| compound | space group | functional | remark | result |
|---|---|---|---|---|
| In2AsSb | Cm | DFT (PBE) | - | unit cell volume (8 atoms) 264.4 Å³ |
| AuMgRuTa | F-43m | hybrid DFT (HSE06) | - | unit cell volume 259.2 Å³; number of formula units Z 4 |
| C4Nb3Ta3 | P3m1 | DFT (LDA) | - | unit cell volume 128.2 Å³; number of formula units Z 1 |
| In2Sn17 | P1 | r2SCAN+rVV10 | - | unit cell volume (Z = 1) 686.5 Å³ |
| AsGa6P5 | P-4m2 | GFN1-xTB (tight binding) | - | unit cell volume 272.9 Å³; number of formula units Z 1; volume per atom 22.74 Å³ |
| BaGaPd2 | R-3m | DFT (LDA) | - | unit cell volume (hexagonal axes, Z = 3) 266.1 Å³ |
| GeTeS4 | P1 | r2SCAN+rVV10 | - | unit cell volume 1887 Å³; number of formula units Z 12 |
| Ba3Bi3Ti | Cmce | r2SCAN+rVV10 | - | unit cell volume (Z = 8) 2283 Å³ |
| VRu2NbN4 | P3m1 | PET-OMat-S (machine-learned potential) | - | unit cell volume (Z = 1) 81.39 Å³ |
| YPtAlGe | Cmcm | DFT (r2SCAN) | - | unit cell volume 309.4 Å³; number of formula units Z 4 |
| Fe2Ni3Pt4 | C2/m | DFT (r2SCAN) | - | unit cell volume (Z = 2) 237.6 Å³ |
| Hf3Ag | P4/mmm | DFT (PBEsol) | - | unit cell volume (Z = 1) 80.66 Å³; volume per atom 20.17 Å³ |
| Cr2O8Rb2Sr | R-3m | DFT (r2SCAN) | - | unit cell volume (hexagonal axes, 39 atoms) 621.5 Å³ |
| Br5CdClRbSb | P1 | optPBE-vdW | doubtful: it relaxed to a cell whose proportions differ from the given one's by over 8% | unit cell volume 325.6 Å³; number of atoms in the cell 9 |
| KCaWNbO6 | F-43m | DFT (r2SCAN) | - | unit cell volume (40 atoms) 499.8 Å³ |
| BeCdSeTe | R3m | r2SCAN+rVV10 | - | unit cell volume (hexagonal axes, 12 atoms) 304.0 Å³ |
| zinc-blende BN | - | DFT (PBE) | - | unit cell volume (Z = 4) 47.49 Å³ |
| AlGaMgSSe2Te | P1 | N12 | - | unit cell volume (Z = 1) 180.8 Å³ |
| InBSb2 | P-4m2 | PET-OMat-S (machine-learned potential) | - | unit cell volume (Z = 2) 211.0 Å³ |
| CaAgSi | Imm2 | DFT (r2SCAN) | - | unit cell volume 246.1 Å³; number of formula units Z 4 |
| AsCuO3 | C2/m | DFT (r2SCAN) | - | unit cell volume (20 atoms) 214.6 Å³ |
| Ca3MgSe4 | Imm2 | DFT (PBEsol) | - | unit cell volume (Z = 2) 468.9 Å³ |
| Al4MnRh2 | P4/mmm | r2SCAN+rVV10 | - | unit cell volume (7 atoms) 102.6 Å³ |
| Sr2ZrSnO6 | Amm2 | DFT (r2SCAN) | doubtful | unit cell volume (Z = 2) 276.7 Å³ |
| BaO | F-43m | DFT (r2SCAN) | - | unit cell volume (8 atoms) 207.9 Å³ |
| SrPb2V6O18 | R3m | PBE+U | - | unit cell volume (hexagonal axes, Z = 3) 1124 Å³ |
| Ti2Ag2NiCuZn2 | P-4m2 | HSEsol+SOC | - | unit cell volume 113.2 Å³; number of formula units Z 1 |
| AsCu2PSi2Zr2 | P4mm | LAK | - | unit cell volume (8 atoms) 129.1 Å³ |
| BrGdO | P4/nmm | r2SCAN+rVV10 | - | unit cell volume (Z = 2) 122.0 Å³ |
| N4Ti3Zr | R-3m | DFT (r2SCAN) | - | unit cell volume (hexagonal axes) 242.9 Å³; number of formula units Z 3 |
| As2S3 | C2/m | r2SCAN+rVV10 | - | unit cell volume 435.8 Å³; number of formula units Z 4 |
| Ca3PdAu8 | R3m | DFT (r2SCAN) | - | unit cell volume (hexagonal axes, Z = 3) 730.8 Å³ |